Calculated properties

Crystal  Symmetry  Case  Functional  Remark  Calculated band gap [eV]  measured
SrAl<sub>2</sub>C<sub>2</sub>  No. 164  -0.5% biaxial strain parallel to (0001)  r²SCAN  -  0.7  -
CaCuO<sub>2</sub>  No. 123  -  HSE06  -  2.4  band gap = 1.5 eV
Ca<sub>2</sub>OsO<sub>6</sub>  No. 147  lattice parameters set to Sr<sub>2</sub>OsO<sub>6</sub> values  HSE06  -  2.0  -
ordered Sn<sub>0.5</sub>Si<sub>0.125</sub>Ge<sub>0.375</sub>  No. 160  -  AM05+SOC  -  0.0  -
SrZnCl4  I41/a  -  HSEsol  -  5.9  -
Ca<sub>2</sub>AgFeO<sub>3</sub>Se  No. 129  -  r²SCAN  -  1.6  -
CdGeN<sub>2</sub>  No. 166  -  HSE06  doubtful  0.3  -
YRhTe  No. 216  -  r²SCAN  -  0.6  -
Na<sub>2</sub>CuTlF<sub>6</sub>  No. 225  -  PBEsol  -  0.0  -
NaBaNiH3  P63/mmc  -  HSE06  -  2.0  -
wurtzite MgTe  -  -  optB86b-vdW  -  2.4  band gap = 3.49 eV (β, wurtzite, direct)
ordered W<sub>0.5</sub>Mo<sub>0.5</sub>N  No. 156  -  HSE06  -  0.0  -
SrMn<sub>2</sub>P<sub>4</sub>  No. 139  -  HSE06  -  0.0  -
Li<sub>2</sub>SnCl<sub>6</sub>  No. 162  -  HSE06  -  4.3  -
MgO  No. 225  +1% [001] uniaxial strain  AM05  -  4.8  unstrained MgO (rock-salt, Fm-3m): band gap = 8.0 eV (approximate value)
Hf<sub>2</sub>WPt  No. 65  -  LDA  -  0.0  -
Sr<sub>2</sub>ScPuO<sub>6</sub>  No. 14  -  HSE06  -  2.8  -
InGa<sub>3</sub>As<sub>2</sub>Sb<sub>2</sub>  No. 6  -  r²SCAN  doubtful: the gap is so narrow that the bands may be crossed or inverted  0.1  -
Ag<sub>2</sub>In  No. 63  -1.5% biaxial strain parallel to (001)  WC  -  0.0  -
WMoSSe3  Pm  -  HSE06@PBE  -  1.3  -
SbS2  C2/m  -  SCAN+rVV10  -  0.9  -
Mn<sub>3</sub>C<sub>2</sub>(0001)  No. 167  d<sub>slab</sub> = 8.8 Å  LDA  -  0.0  -
Sc<sub>8</sub>Hf<sub>3</sub>TaN<sub>12</sub>  No. 12  -  r²SCAN  -  0.0  -
PdSi<sub>3</sub>P<sub>4</sub>  No. 31  -  r²SCAN  -  0.6  -